Computed values

scandium tantalate (P-4m2, No. 115) / MACE-MPA-0 (machine-learned potential) / unit cell volume (Z = 1): 64.60 Å³ / volume per atom: 10.77 Å³